Computed values

CsPb2VI8 (P-1) / r2SCAN+U+rVV10 / electrons per atom (filled shells, Cs 5p) 6.0 / band centre from the valence band top (filled shells, Cs 5p) -7.63 eV / electrons per atom (filled shells, Pb 6s) 2.0 / band centre from the valence band top (filled shells, Pb 6s) -7.06 eV / electrons per atom (filled shells, Pb 6p) 1.6 / electrons per atom (filled shells, V 3d) 3.5
TiNbSn2Sb2 (P4mm) / DFT-r2SCAN / electrons per atom (filled shells, Ti 3d) 3.0 / band centre from the Fermi level (filled shells, Ti 3d) -1.45 eV / electrons per atom (filled shells, Nb 4d) 4.4 / band centre from the Fermi level (filled shells, Nb 4d) -2.16 eV / electrons per atom (filled shells, Sn 5s) 1.3 / band centre from the Fermi level (filled shells, Sn 5s) -8.04 eV
C6H14Cl2N2O2Zn (P-1) / r2SCAN+rVV10 / electrons per atom (filled shells, C 2p) 2.9 / band centre from the valence band top (filled shells, C 2p) -4.20 eV / electrons per atom (filled shells, O 2p) 4.4 / band centre from the valence band top (filled shells, O 2p) -3.99 eV / electrons per atom (filled shells, Cl 3p) 5.7 / band centre from the valence band top (filled shells, Cl 3p) -1.22 eV
PdHg (P2_13) / DFT-r2SCAN / electrons per atom (filled shells, Pd 4d) 9.6 / band centre from the Fermi level (filled shells, Pd 4d) -2.34 eV / electrons per atom (filled shells, Hg 5d) 9.9 / band centre from the Fermi level (filled shells, Hg 5d) -7.49 eV
La6AgN3 (P2_1/m) / r2SCAN+rVV10 / electrons per atom (filled shells, Ag 4d) 9.7 / band centre from the Fermi level (filled shells, Ag 4d) -5.31 eV / electrons per atom (filled shells, La 5d) 1.8 / band centre from the Fermi level (filled shells, La 5d) -2.01 eV / electrons per atom (filled shells, La 4f) 0.2 / band centre from the Fermi level (filled shells, La 4f) -2.09 eV
Sr2LaZn6 (P6/mmm) / DFT-r2SCAN / electrons per atom (filled shells, La 5d) 2.8 / band centre from the Fermi level (filled shells, La 5d) -1.73 eV / electrons per atom (filled shells, La 4f) 0.2 / band centre from the Fermi level (filled shells, La 4f) -1.07 eV / electrons per atom (filled shells, Zn 3d) 10 / band centre from the Fermi level (filled shells, Zn 3d) -7.33 eV
Al4SnTe7 (Pmn2_1) / r2SCAN+rVV10 / electrons per atom (filled shells, Al 3p) 1.8 / electrons per atom (filled shells, Sn 5s) 1.9 / band centre from the valence band top (filled shells, Sn 5s) -5.94 eV / electrons per atom (filled shells, Sn 5p) 1.9 / electrons per atom (filled shells, Te 5s) 1.7 / band centre from the valence band top (filled shells, Te 5s) -10.89 eV
La4InSbN (Cmcm) / r2SCAN+rVV10 / electrons per atom (filled shells, N 2p) 3.9 / band centre from the Fermi level (filled shells, N 2p) -3.20 eV
RaSr2S3 (P-3m1) / r2SCAN+rVV10 / electrons per atom (filled shells, S 3p) 5.5 / band centre from the valence band top (filled shells, S 3p) -0.95 eV
AgGaSeS (I2_12_12_1) / DFT-r2SCAN / electrons per atom (filled shells, Ag 4d) 9.8 / band centre from the valence band top (filled shells, Ag 4d) -3.03 eV / electrons per atom (filled shells, Ga 4s) 1.0 / band centre from the valence band top (filled shells, Ga 4s) -7.75 eV / electrons per atom (filled shells, Ga 4p) 1.7 / electrons per atom (filled shells, Se 4p) 4.6
BaMgSe2 (Pnma) / r2SCAN+rVV10 / electrons per atom (filled shells, Ba 5p) 6.0 / band centre from the valence band top (filled shells, Ba 5p) -12.49 eV / electrons per atom (filled shells, Se 4p) 5.4 / band centre from the valence band top (filled shells, Se 4p) -1.84 eV
BaPdPtAu3 (P-6m2) / DFT-r2SCAN / electrons per atom (filled shells, Au 5d) 9.7 / band centre from the Fermi level (filled shells, Au 5d) -4.34 eV